Computed values

crystal	space group	method	constant-volume heat capacity at 50 K [J/(mol K)]	constant-volume heat capacity at 100 K [J/(mol K)]	constant-volume heat capacity at 200 K [J/(mol K)]	constant-volume heat capacity at 298 K [J/(mol K)]	constant-volume heat capacity at 600 K [J/(mol K)]	constant-volume heat capacity at 1000 K [J/(mol K)]	experimental value
W	Im-3m	r²SCAN	5.8	16.0	22.2	23.6	24.6	24.8	heat capacity = 25.4 J/(mol K) (bcc, 293 K)